Ru₅Co₄ (I4/mmm) by r2SCAN meta-GGA -> unit cell volume (Z = 2) 217.8 Å³, volume per atom 12.10 Å³
Cu₂Au₈Mn (C2/m) by DFT (PBEsol) -> unit cell volume 347.6 Å³, number of atoms in the cell 22
NiVB (Pnma) by r2SCAN meta-GGA -> unit cell volume 112.9 Å³, number of formula units Z 4
Al₃NiSc (P2₁/m) by r2SCAN meta-GGA -> unit cell volume 161.4 Å³, number of formula units Z 2, volume per atom 16.14 Å³
SnSi₂ (P6/mmm) by DFT-LDA -> unit cell volume 57.81 Å³, number of formula units Z 1
K₃RbN₄F₂ (Cm) by PET-MAD-S 1.6 (machine-learned potential) -> unit cell volume 381.1 Å³, number of formula units Z 2
pyrite IrO₂ by PET-MAD-S 1.6 (machine-learned potential) -> unit cell volume 116.1 Å³, number of formula units Z 4
Fe2CoNi (Imm2) by PET-OMat-S (machine-learned potential) -> unit cell volume (Z = 2) 89.95 Å³
InNi₅ (Cmmm) by PET-OMat-S (machine-learned potential) -> unit cell volume (12 atoms) 146.5 Å³
Hg₆Si₂O₇ (C2/m) by MACE-MPA-0 (machine-learned potential) -> unit cell volume (Z = 2) 550.0 Å³
BeMgGe₂As₄ (I4̄) by DFT (PBEsol) -> unit cell volume 352.4 Å³, number of formula units Z 2, volume per atom 22.03 Å³
Bi₂Pb₂RbCs (Imm2) by HSE06 hybrid DFT -> unit cell volume 528.9 Å³, number of formula units Z 2
SnVO4 (Cmmm) by r2SCAN meta-GGA -> unit cell volume 131.0 Å³, number of atoms in the cell 12
La3SbSe3 (R3c) by r²SCAN+rVV10 -> unit cell volume (hexagonal axes, Z = 6) 1178 Å³
RhCu4Ag4 (I4/mmm) by HSE06 hybrid DFT -> unit cell volume 265.3 Å³, number of atoms in the cell 18, volume per atom 14.74 Å³
IrLaBa (P3m1) by HSE06 hybrid DFT -> unit cell volume (3 atoms) 117.3 Å³, volume per atom 39.09 Å³